{"formula": "WPdPt14", "sg": "P4/mmm", "xc": "r2SCAN", "cell volume V (16 atoms) [Å³]": 244.0}
{"formula": "GaB₃As₃Sb", "sg": "Cm", "xc": "HSE06", "unit-cell volume (Z = 2) [Å³]": 269.4}
{"formula": "Be7H4Te5", "sg": "P1", "xc": "r2SCAN+rVV10", "cell volume V [Å³]": 271.5, "number of atoms in the cell": 16}
{"formula": "Ge₅Se₆", "sg": "R3̄m", "xc": "vdW-DF2", "remark": "doubtful: it relaxed to a cell whose proportions differ from the given one's by over 8%", "unit cell volume (hexagonal axes, Z = 3) [Å³]": 918.1}